CsRbC2N2 (space group Pmm2) was studied in MACE-MPA-0 (machine-learned potential), where its conventional cell volume equals 174.0 Å³, its number of formula units Z equals 1 and its volume per atom equals 28.99 Å³.

Fe2Co5NiPd4 (space group Cm) was studied in EAM (force field), where its unit-cell volume (24 atoms) equals 302.7 Å³ and its volume per atom equals 12.61 Å³.

YZrAs2 (space group R-3m) was studied in HSE, where its cell volume V (hexagonal axes) equals 263.7 Å³ and its number of atoms in the cell equals 12.

Within GGA-PBEsol, Ba2Ca2Ag4TeS3F4 (space group I4mm) is found to have a conventional cell volume (Z = 2) of 619.4 Å³ and a volume per atom of 19.36 Å³.